Computed values

Calculations on AgCu2VSe4 (P-42m) with r2SCAN (remark: signs depend on the cell's orientation) yield an ions' part of the Pockels coefficient (r63) of -0.38 pm/V and an ions' part of the Pockels coefficient (r41) of -0.23 pm/V. With r2SCAN, we obtain for weberite-type TaSm3O7 (C222_1, No. 20) (remark: signs depend on the cell's orientation) an ions' part of the Pockels coefficient (r41) of 0.58 pm/V, an ions' part of the Pockels coefficient (r63) of -0.33 pm/V and an ions' part of the Pockels coefficient (r52) of 0.05 pm/V. With r²SCAN and r²SCAN+rVV10, we obtain for rhombohedral In2Mg3S6 (R3, No. 146) (remark: signs depend on the cell's orientation) an ions' part of the Pockels coefficient (r13) of 1.17 pm/V, an ions' part of the Pockels coefficient (r11) of -0.33 pm/V, an ions' part of the Pockels coefficient (r33) of 0.33 pm/V, an ions' part of the Pockels coefficient (r51) of 0.13 pm/V, an ions' part of the Pockels coefficient (r22) of -0.11 pm/V and an ions' part of the Pockels coefficient (r41) of 0.08 pm/V. With r2SCAN, we obtain for monoclinic BeHgS2 (Cm, No. 8) (remark: signs depend on the cell's orientation) an ions' part of the Pockels coefficient (r42) of 8.08 pm/V, an ions' part of the Pockels coefficient (r11) of -3.87 pm/V, an ions' part of the Pockels coefficient (r62) of 3.22 pm/V, an ions' part of the Pockels coefficient (r31) of 2.16 pm/V, an ions' part of the Pockels coefficient (r21) of 1.89 pm/V and an ions' part of the Pockels coefficient (r51) of -1.65 pm/V. Calculations on cubic Mg4B6O12S (I-43m, No. 217) with r2SCAN (remark: signs depend on the cell's orientation) yield an ions' part of the Pockels coefficient (r41) of 0.43 pm/V. With r2SCAN, we obtain for cristobalite-type BAsO4 (I-4) (remark: signs depend on the cell's orientation) an ions' part of the Pockels coefficient (r13) of -0.78 pm/V, an ions' part of the Pockels coefficient (r63) of -0.27 pm/V, an ions' part of the Pockels coefficient (r51) of -0.52 pm/V and an ions' part of the Pockels coefficient (r41) of -0.12 pm/V. With r2SCAN, we obtain for orthorhombic Cu2Ba2O5 (Pna2_1, No. 33) (remark: signs depend on the cell's orientation) an ions' part of the Pockels coefficient (r33) of 0.82 pm/V, an ions' part of the Pockels coefficient (r23) of 0.22 pm/V, an ions' part of the Pockels coefficient (r42) of 0.15 pm/V, an ions' part of the Pockels coefficient (r51) of -0.21 pm/V and an ions' part of the Pockels coefficient (r13) of 0.14 pm/V. Calculations on CoSbS (P213) with r2SCAN (remark: signs depend on the cell's orientation) yield an ions' part of the Pockels coefficient (r41) of 0.05 pm/V. Calculations on ZrW2O8 (Pmn21) with r2SCAN (remark: signs depend on the cell's orientation) yield an ions' part of the Pockels coefficient (r33) of 1.95 pm/V, an ions' part of the Pockels coefficient (r23) of 2.33 pm/V, an ions' part of the Pockels coefficient (r42) of 1.46 pm/V, an ions' part of the Pockels coefficient (r13) of 0.68 pm/V and an ions' part of the Pockels coefficient (r51) of 0.53 pm/V. Calculations on orthorhombic AgTlTeO3 (Iba2, No. 45) with r²SCAN and r²SCAN+rVV10 (remark: signs depend on the cell's orientation) yield an ions' part of the Pockels coefficient (r13) of -0.74 pm/V, an ions' part of the Pockels coefficient (r23) of -1.59 pm/V, an ions' part of the Pockels coefficient (r42) of -1.52 pm/V, an ions' part of the Pockels coefficient (r51) of -0.27 pm/V and an ions' part of the Pockels coefficient (r33) of 0.36 pm/V. With r2SCAN, we obtain for tetragonal AgPN2 (I-42d, No. 122) (remark: signs depend on the cell's orientation) an ions' part of the Pockels coefficient (r41) of -0.47 pm/V and an ions' part of the Pockels coefficient (r63) of -0.50 pm/V. With r2SCAN, we obtain for trigonal NbSrAsO6 (P312, No. 149) (remark: signs depend on the cell's orientation) an ions' part of the Pockels coefficient (r22) of -4.14 pm/V and an ions' part of the Pockels coefficient (r41) of -0.48 pm/V.